With r2SCAN + spin-orbit coupling, we obtain for hole carriers in monoclinic SmNbO$_{4}$ a S at carrier concentration 1e+18 cm⁻³ and T = 300 K of 632 μV K⁻¹, a S at carrier concentration 1e+19 cm⁻³ and T = 300 K of 435 μV K⁻¹, a S at carrier concentration 1e+20 cm⁻³ and T = 300 K of 248 μV K⁻¹ and a S at carrier concentration 1e+21 cm⁻³ and T = 300 K of 109 μV K⁻¹.
Calculations on the (001) surface of NiPd3 (P4/mmm) (ending in Pd over Pd and Ni) with r2SCAN meta-GGA yield an E$_{vac}$ − E$_{F}$ of 5.08 eV.